Si2GeC [P-4m2] | DFT (r2SCAN) | volume of the unit cell (4 atoms): 60.78 Å³
Na4CrFe3O8 [P-1] | PBE+U | conventional cell volume (16 atoms): 174.7 Å³
Cu2BeSnTe4 [I-4] | hybrid DFT (HSE06) | conventional cell volume (16 atoms): 434.7 Å³
HoPdSn [P-62m] | DFT (r2SCAN) | cell volume V (Z = 3): 192.0 Å³
BaMgAsF [P4/nmm] | MS0 | unit cell volume (Z = 2): 186.4 Å³
Cs2SnBr3I3 [Fmm2] | PET-MAD-S 1.6+D3(BJ) (machine-learned potential) | cell volume (36 atoms): 1414 Å³ | volume per atom: 39.29 Å³
Ba2HfZrF12 [C222] | PET-MAD-S 1.6 (machine-learned potential) | conventional cell volume: 476.5 Å³ | number of formula units Z: 2
MgZnTe2 [Pm] | DFT (r2SCAN) | unit-cell volume: 497.8 Å³ | number of atoms in the cell: 16 | volume per atom: 31.11 Å³
SrAgAs [P63/mmc] | DFT (r2SCAN) | conventional cell volume (6 atoms): 149.5 Å³
CoPtSi4 [P4/mmm] | PET-OMat-S (machine-learned potential) | unit-cell volume: 86.47 Å³ | number of formula units Z: 1
Mg5Nb4O15 [P-3] | DFT (r2SCAN) | cell volume V (Z = 2): 518.9 Å³
Fr2TiCl6 [Fm-3m] | r²SCAN+D3(BJ) | volume of the unit cell (36 atoms): 1117 Å³
Ga2HfF6 [P-3m1] | r²SCAN+rVV10 | volume of the conventional unit cell: 163.5 Å³ | number of formula units Z: 1
GaAlSb2 [Cm] | DFT-PBE | unit cell volume: 479.8 Å³ | number of formula units Z: 4 | volume per atom: 29.99 Å³
Nb3Ga4 [Immm] | SevenNet-0 (machine-learned potential) | unit cell volume: 233.1 Å³ | number of atoms in the cell: 14
HfNF [P213] | DFT (r2SCAN) | volume of the conventional unit cell (12 atoms): 147.8 Å³
CPb3 [Pmmn] | DFT-PBEsol | volume of the unit cell (8 atoms): 223.1 Å³
NbNiSi [Pnma] | hybrid DFT (HSE06) | unit cell volume: 159.5 Å³ | number of formula units Z: 4
MoVSe4 [Pm] | r²SCAN+D3(BJ) | cell volume: 119.7 Å³ | number of formula units Z: 1
K2ScBiTe4 [P2/m] | mBEEF | unit cell volume (Z = 1): 282.4 Å³
Mg2ZrS2O2 [Cm] | DFT (r2SCAN) | unit cell volume (Z = 2): 247.0 Å³
AuCu5Al2 [I4/mmm] | MACE-MPA-0 (machine-learned potential) | unit cell volume (16 atoms): 213.2 Å³ | volume per atom: 13.33 Å³
DyCo3P2 [Pmmn] | DFT (r2SCAN) | unit-cell volume (36 atoms): 464.0 Å³ | volume per atom: 12.89 Å³
RuPdNi2 [P4/mmm] | PET-OMat-S (machine-learned potential) | volume of the unit cell: 51.00 Å³ | number of atoms in the cell: 4